Calculated properties

With r²SCAN, we obtain for AgBi2SbO6 [R3, No. 146] a convex hull distance ΔE_hull of 71 meV atom⁻¹, an atomisation energy per atom of 3.89 eV per atom, a mass per unit volume of 8.40 g cm⁻³ and a ΔE_f with SOC of -1.089 eV per atom.

Calculations on C12H24CuN10O8 [P-1] with r²SCAN+rVV10 yield a convex hull distance ΔE_hull of 197 meV atom⁻¹, an atomisation energy per atom of 4.45 eV per atom and a mass per unit volume of 1.72 g cm⁻³.

With r²SCAN, we obtain for BaCaGaF7 [P2/c, No. 13] a convex hull distance ΔE_hull of 0.0 meV atom⁻¹, an atomisation energy per atom of 5.06 eV per atom and a mass per unit volume of 4.54 g cm⁻³.

Calculations on TlRa2Cu2CmO7 [Pmm2, No. 25] with r²SCAN yield a convex hull distance ΔE_hull of 9 meV atom⁻¹, an atomisation energy per atom of 4.74 eV per atom, a mass per unit volume of 9.48 g cm⁻³, a M_tot of 0.00 μB per formula unit and a ΔE_f with SOC of -1.924 eV per atom.

With r²SCAN+U, we obtain for Sr2Fe(BO3)2 [C2/m, No. 12] a convex hull distance ΔE_hull of 0.0 meV atom⁻¹ and a mass per unit volume of 4.53 g cm⁻³.

With r²SCAN+rVV10, we obtain for TlHCl2 [I4/mcm, No. 140] a convex hull distance ΔE_hull of 0.0 meV atom⁻¹, an atomisation energy per atom of 2.76 eV per atom, a mass per unit volume of 4.85 g cm⁻³ and a ΔE_f with SOC of -0.884 eV per atom.

Calculations on ZnCrTiS4 [Imma, No. 74] with r²SCAN yield a convex hull distance ΔE_hull of 35 meV atom⁻¹, an atomisation energy per atom of 4.29 eV per atom and a mass per unit volume of 3.78 g cm⁻³.

With r²SCAN, we obtain for NaVP2S6 [Fdd2, No. 43] a convex hull distance ΔE_hull of 0.0 meV atom⁻¹, an atomisation energy per atom of 3.79 eV per atom and a mass per unit volume of 2.29 g cm⁻³.

Calculations on FrH2PO2 [Pnma, No. 62] with r²SCAN yield a convex hull distance ΔE_hull of 19 meV atom⁻¹, a mass per unit volume of 4.07 g cm⁻³ and a ΔE_f with SOC of -1.411 eV per atom.

Calculations on C30H24MnN4O8 [P-1, No. 2] with r²SCAN+rVV10 yield a convex hull distance ΔE_hull of 171 meV atom⁻¹, an atomisation energy per atom of 5.27 eV per atom and a mass per unit volume of 1.61 g cm⁻³.

With r²SCAN, we obtain for SrCa6Ir [C2/c, No. 15] a convex hull distance ΔE_hull of 21 meV atom⁻¹, an atomisation energy per atom of 2.84 eV per atom, a mass per unit volume of 2.66 g cm⁻³ and a ΔE_f with SOC of -0.143 eV per atom.

Calculations on C6H24Cl6N3Sb [P-1] with r²SCAN+rVV10 yield a convex hull distance ΔE_hull of 38 meV atom⁻¹, an atomisation energy per atom of 3.67 eV per atom, a mass per unit volume of 1.76 g cm⁻³ and a ΔE_f with SOC of -0.485 eV per atom.

With r²SCAN, we obtain for Cd2Sn3O8 [C2/m] a convex hull distance ΔE_hull of 41 meV atom⁻¹, an atomisation energy per atom of 4.32 eV per atom, a mass per unit volume of 6.67 g cm⁻³ and a ΔE_f with SOC of -1.649 eV per atom.

With r²SCAN, we obtain for scheelite-type silver pertechnetate a convex hull distance ΔE_hull of 0.0 meV atom⁻¹, an atomisation energy per atom of 4.64 eV per atom and a mass per unit volume of 5.52 g cm⁻³.

Calculations on PaOCl2 [Pbam, No. 55] with r²SCAN yield a convex hull distance ΔE_hull of 0.0 meV atom⁻¹, an atomisation energy per atom of 5.81 eV per atom, a mass per unit volume of 5.63 g cm⁻³ and a ΔE_f with SOC of -2.858 eV per atom.

With r²SCAN, we obtain for SrAgInF6 [P42nm, No. 102] a convex hull distance ΔE_hull of 66 meV atom⁻¹, an atomisation energy per atom of 4.25 eV per atom and a mass per unit volume of 4.60 g cm⁻³.

Calculations on Li3PmSm2Te6 [C2/m, No. 12] with r²SCAN+rVV10 (remark: 4f levels left out) yield a convex hull distance ΔE_hull of 0.0 meV atom⁻¹, a mass per unit volume of 5.78 g cm⁻³ and a ΔE_f with SOC of -1.518 eV per atom.

With r²SCAN+U, we obtain for PtCrSbO6 [P42nm, No. 102] a convex hull distance ΔE_hull of 0.0 meV atom⁻¹, a mass per unit volume of 7.91 g cm⁻³ and a ΔE_f with SOC of -1.580 eV per atom.

With r²SCAN+rVV10, we obtain for C16H16Se4 [P21/c, No. 14] a convex hull distance ΔE_hull of 373 meV atom⁻¹, an atomisation energy per atom of 4.53 eV per atom and a mass per unit volume of 2.15 g cm⁻³.

Calculations on MgNiCoF6 [P-31c, No. 163] with r²SCAN+U yield a convex hull distance ΔE_hull of 40 meV atom⁻¹ and a mass per unit volume of 4.30 g cm⁻³.

With r²SCAN+U, we obtain for Ba7CuFe6F34 [C2/m] a convex hull distance ΔE_hull of 0.0 meV atom⁻¹ and a mass per unit volume of 4.58 g cm⁻³.

With r²SCAN+U, we obtain for MgCrSi2O6 [C2/c, No. 15] a convex hull distance ΔE_hull of 80 meV atom⁻¹ and a mass per unit volume of 3.56 g cm⁻³.

Calculations on GdZnSbO [P4/nmm, No. 129] with r²SCAN yield a convex hull distance ΔE_hull of 0.0 meV atom⁻¹, an atomisation energy per atom of 4.56 eV per atom, a mass per unit volume of 7.53 g cm⁻³ and a ΔE_f with SOC of -1.837 eV per atom.

Calculations on Ce3EuO4Br4 [P4mm, No. 99] with r²SCAN+rVV10 yield a convex hull distance ΔE_hull of 0.0 meV atom⁻¹, an atomisation energy per atom of 5.89 eV per atom and a mass per unit volume of 6.49 g cm⁻³.